Calculated properties

* Hg$_{2}$SnSiAs$_{4}$ in I$\bar{4}$: r2SCAN+rVV10 conventional cell volume 414.1 Å³, number of formula units Z 2, volume per atom 25.88 Å³